- GaBO3 (R-3c): PET-OMAD, quasi-harmonic to first order, at constant pressure (on a structure that the potential relaxed and DFT didn't) Cp at room temperature (MLIP) 80.0 J/(mol K)
- Zn17Y2 (R-3m, No. 166): PBEsol, quasi-harmonic to first order, at constant pressure, with the electrons' part, if any Cp at room temperature (PBEsol) 473 J/(mol K)
- Ni3S2 (R32): DFT (PBEsol) lowest zone-centre optic mode frequency (negative when imaginary) 193.8 cm-1, αV/3 (300 K) 10.19 10⁻⁶/K, macroscopic Grüneisen parameter at room temperature 1.560, constant-pressure heat capacity at room temperature 113.05 J/(mol K), S_298.15 122.10 J/(mol K) [experimental value: heat capacity 28.12 cal/(mol K) (298 K, interpolated from measured points), standard entropy 133.9 J/(mol K) (heazlewoodite, 298.15 K)]
- ordered Mg0.25Zn0.75S (P-43m, No. 215): PET-OMAD-S (machine-learned potential) αV/3 (300 K) 5.896 10⁻⁶/K, macroscopic Grüneisen parameter at room temperature 0.671, constant-pressure heat capacity at room temperature 44.90 J/(mol K), S_298.15 57.54 J/(mol K)
- Cu2BaS2 (P-3m1, No. 164): a learned potential, quasi-harmonic to first order, at constant pressure, on a structure that the potential relaxed and DFT didn't Cp at room temperature (MLIP) 124.5 J/(mol K)
- nickel trifluoride (NiF3) (R-3, No. 148): harmonic phonons (r2SCAN+U, with PBE+U's Born charges) vibrational entropy at 298 K (r2SCAN+U) 78.0 J/(mol K), r2SCAN+U frequency of the lowest cell-doubling zone-boundary phonon (imaginary modes listed as negative) 100 cm-1, r2SCAN+U top-to-bottom frequency ratio of the first phonon gap (1 if gapless) 1.22, r2SCAN+U wavenumber of the highest optical mode at Γ excluding the non-analytical term 621 cm-1, largest imaginary phonon frequency (r2SCAN+U, reported as negative, 0 if none) 0 cm-1, softest zone-centre optic mode frequency (r²SCAN+U, negative when imaginary) 168 cm-1
- ZrThF8 (P-4, No. 81), temperature: 300: self-consistent phonons (a learned potential corrected by r2SCAN, on DFT's structure as the potential relaxed it when warm) vibrational entropy at room temperature from SCPH with an r2SCAN-corrected machine-learning potential 234 J/(mol K), dynamical stabilization temperature (SCPH, r2SCAN-corrected potential) 0.0 K
- ordered In0.5Al0.5N (R3m, No. 160): DFT (PBEsol) lowest zone-centre optic mode frequency (negative when imaginary) 139.2 cm-1, αV/3 (300 K) 3.856 10⁻⁶/K, linear thermal expansivity normal to the c-axis at room temperature 4.351 10⁻⁶/K, linear thermal expansion coefficient parallel to the c axis at room temperature 2.865 10⁻⁶/K, macroscopic Grüneisen parameter at room temperature 0.816, constant-pressure heat capacity at room temperature 35.62 J/(mol K)
- Na3In4Te8 (P422), element: Na, at: M: r2SCAN+rVV10, harmonic, at constant volume harmonic heat capacity at 298 K by r2SCAN 366 J/(mol K)
- In4Pt2Y5 (Pbam, No. 55): PBEsol, quasi-harmonic to first order, at constant pressure Cp at room temperature (PBEsol) 276 J/(mol K)
- rock-salt hafnium mononitride (HfN): PET-OMAD-S (machine-learned potential) αV/3 (300 K) 5.451 10⁻⁶/K, macroscopic Grüneisen parameter at room temperature 1.510, constant-pressure heat capacity at room temperature 39.40 J/(mol K), S_298.15 44.50 J/(mol K) [experimental value: linear thermal expansion coefficient 6.9 10⁻⁶/K (fcc), heat capacity 40.4 J/(mol K), standard entropy 45.2 J/(mol K) (cubic, 298 K)]
- Nd2SbTe3 (P-4m2, No. 115): r2SCAN+rVV10, harmonic ratio of upper to lower edge energy of the lowest-energy phonon gap with the r2SCAN meta-GGA (taken as 1 if gapless) 1, zero-point energy EZP from r2SCAN phonons 19.2 meV/atom, r2SCAN vibrational entropy at 298 K 262.2 J/(mol K)
- m-lanthanum niobate (LaNbO4): DFT (PBEsol) αV/3 (300 K) 10.86 10⁻⁶/K, macroscopic Grüneisen parameter at room temperature 1.711, constant-pressure heat capacity at room temperature 119.04 J/(mol K), S_298.15 124.26 J/(mol K) [experimental value: linear thermal expansion coefficient 17.3 10⁻⁶/K (fergusonite, 298 to 773 K, undoped, from unit cell expansion, HT-XRD)]
- YB6 (Pm-3m): r2SCAN, harmonic, at constant volume harmonic heat capacity at 298 K by r2SCAN 94.5 J/(mol K)
- ScAl2N3 (P3m1): PET-OMAD-S (machine-learned potential) S_298.15 76.32 J/(mol K)
- BaCdSbH (P4/nmm): r2SCAN+rVV10, harmonic r2SCAN vibrational entropy at 298 K 146.8 J/(mol K), DFT (r2SCAN) frequency of the lowest-lying period-doubling lattice mode (imaginary taken as negative) 31 cm-1, largest vibrational wavenumber at the Brillouin-zone centre (r2SCAN, LO shift omitted) 766 cm-1, r2SCAN phonon frequency averaged over all modes 257 cm-1, zero-point energy EZP from r2SCAN phonons 47.8 meV/atom, ratio of upper to lower edge energy of the lowest-energy phonon gap with the r2SCAN meta-GGA (taken as 1 if gapless) 4.21
- Co3Pa3Sb4 (I-43d, No. 220), element: Sb: r2SCAN+rVV10, harmonic, at constant volume harmonic heat capacity at 298 K by r2SCAN 239 J/(mol K)
- ordered K1.5Na1.5AlF6 (Ia-3d, No. 230): a learned potential, harmonic, at constant volume, on a structure that the potential relaxed and DFT didn't harmonic heat capacity at 298 K by a learned potential 209 J/(mol K)
- Mg2SrSb2 (P-3m1, No. 164): PET-OMAD-S (machine-learned potential) S_298.15 190.40 J/(mol K)
- sodium tetrafluoroaurate (NaAuF4) (P4/mbm, No. 127), element: Na: PBEsol, harmonic edge ratio ν_high/ν_low of the lowest-frequency vibrational band gap calculated with PBEsol (1 if no gap opens) 1.89, PBEsol zero-point energy 45.4 meV/atom, PBEsol vibrational entropy S_vib at 298 K 180.6 J/(mol K), average Na vibrational frequency (PBEsol) 134 cm-1, Na-sublattice mean force constant with the PBEsol functional 26 N/m, single-axis r.m.s. vibration amplitude of sodium at 0 K calculated with the PBEsol functional 0.0766 Å
- AgPr3Cu2Cl12 (P-6), temperature: 300: PET-OMat, anharmonic (SCPH), at 300 K, on a structure that the potential relaxed and DFT didn't volume at room temperature from SCPH with a machine-learned potential 23.99 Å³ per atom, vibrational entropy at 300 K by SCPH in a learned potential 691 J/(mol K)
- zinc-blende indium(III) antimonide (InSb) (F-43m, No. 216): DFT (PBEsol) αV/3 (300 K) 5.369 10⁻⁶/K, macroscopic Grüneisen parameter at room temperature 0.593, constant-pressure heat capacity at room temperature 48.50 J/(mol K), S_298.15 88.84 J/(mol K) [experimental value: linear thermal expansion coefficient 5.04 10⁻⁶/K (I, single crystal, 300 K), Grüneisen parameter 0.56 (high-temperature value, thermal expansion), heat capacity 49.5 J/(mol K) (298.15 K), standard entropy 86.19 J/(mol K) (298 K)]
- TaHfC2 (P4/mmm): PET-OMAD-S (machine-learned potential) S_298.15 81.28 J/(mol K)
- Pb3Zr5As (P6_3/mcm, No. 193): PBEsol, quasi-harmonic to first order, at constant pressure, with the electrons' part, if any Cp at room temperature (PBEsol) 221.4 J/(mol K)